DFT results

crystal & space group & functional & result \\
\hline
BaMgSO & Cmcm & hybrid DFT (HSE06) & unit cell volume 326.1 Å³; number of formula units Z 4; volume per atom 20.38 Å³ \\
C$_{24}$F$_{16}$N$_2$ & No. 14 & rVV10 & unit cell volume (Z = 2) 984.4 Å³ \\
Na$_3$Ag$_3$CuF$_8$ (sodium silver copper fluoride) & No. 12 & DFT (r2SCAN) & unit cell volume (30 atoms) 420.9 Å³ \\
GeSi2 & I41/amd & DFT (r2SCAN) & unit cell volume 250.6 Å³; number of formula units Z 4 \\